Crystal; Symmetry; System; Theory; 3rd-order/2nd-order force ratio in percent for thermal displacements with classical statistics; Percent 4-phonon contribution to τ⁻¹ of heat-carrying phonons; Percent of lattice heat conduction due to interband phonon tunneling
Y2CoPdO6; P21/c; at 600 K; r²SCAN+U; 22; 12; 23